Within r2SCAN+rVV10 with HSE06 band edges, a HfSe₂/PbI₂ van der Waals heterostructure (remark: this method failed a lab check: barrier for holes) is found to have a hole barrier from PbI₂ into HfSe₂ of -0.908 eV. Within r2SCAN+rVV10 with HSE06 band edges, a PtTeS/HfSSe van der Waals heterostructure (remark: this method failed a lab check: barrier for holes) is found to have a hole barrier from HfSSe into PtTeS of 0.245 eV. Within r2SCAN+rVV10 with HSE06 band edges, a HfSeS/PtSSe van der Waals heterostructure (remark: this method failed a lab check: barrier for holes) is found to have a hole barrier from PtSSe into HfSeS of 0.096 eV. Within r2SCAN+rVV10 with HSE06 band edges, ZnPS3 on SnSb2Te4 (remark: this method failed a lab check: barrier for holes) is found to have a hole barrier from SnSb₂Te₄ into ZnPS₃ of 1.767 eV. Within r2SCAN+rVV10 with HSE06 band edges, a TiNBr/SnSe₂ van der Waals heterostructure (remark: this method failed a lab check: barrier for holes) is found to have a hole barrier from SnSe₂ into TiNBr of 0.428 eV. a Cu₂WS₄/MoSTe van der Waals heterostructure was studied in r2SCAN+rVV10 with HSE06 band edges (remark: this method failed a lab check: barrier for holes), where its hole barrier from MoSTe into Cu₂WS₄ equals 1.555 eV. Within r2SCAN+rVV10 with HSE06 band edges, a ZrSeS/HfS₃ van der Waals heterostructure (remark: this method failed a lab check: barrier for holes) is found to have a hole barrier from HfS₃ into ZrSeS of -0.339 eV. Within r2SCAN+rVV10 with HSE06 band edges, a PtSe₂/ZrNCl van der Waals heterostructure (remark: this method failed a lab check: barrier for holes) is found to have a hole barrier from ZrNCl into PtSe₂ of -1.57 eV. Within r2SCAN+rVV10 with HSE06 band edges, a SnSe₂/WSi₂N₄ van der Waals heterostructure (remark: unreliable, as it has next to no gap; this method failed a lab check: barrier for holes) is found to have a hole barrier from WSi₂N₄ into SnSe₂ of 0.788 eV. Within r2SCAN+rVV10 with HSE06 band edges, a LaOBr/ZrSeS van der Waals heterostructure (remark: this method failed a lab check: barrier for holes) is found to have a hole barrier from ZrSeS into LaOBr of 1.64 eV. Within r2SCAN+rVV10 with HSE06 band edges, a WTeSe/MoₓW₁₋ₓSe₂ (x = 0.5) van der Waals heterostructure (remark: this method failed a lab check: barrier for holes) is found to have a hole barrier from Mo₀.₅W₀.₅Se₂ into WTeSe of -0.045 eV. a ZrNCl/GeSe van der Waals heterostructure was studied in r2SCAN+rVV10 with HSE06 band edges (remark: unreliable, as it has next to no gap; this method failed a lab check: barrier for holes), where its hole barrier from GeSe into ZrNCl equals 2.421 eV. HfNBr on BiOBr was studied in r2SCAN+rVV10 with HSE06 band edges (remark: this method failed a lab check: barrier for holes), where its hole barrier from BiOBr into HfNBr equals -0.943 eV. Within r2SCAN+rVV10 with HSE06 band edges, a WS₂/HfS₂ van der Waals heterostructure (remark: this method failed a lab check: barrier for holes) is found to have a hole barrier from HfS₂ into WS₂ of -1.02 eV. WTeS on WTe2 was studied in r2SCAN+rVV10 with HSE06 band edges (remark: this method failed a lab check: barrier for holes), where its hole barrier from WTe₂ into WTeS equals 1.22 eV. Within r2SCAN+rVV10 with HSE06 band edges, a HfS₂/PdSe₂ van der Waals heterostructure (remark: this method failed a lab check: barrier for holes) is found to have a hole barrier from PdSe₂ into HfS₂ of 0.835 eV.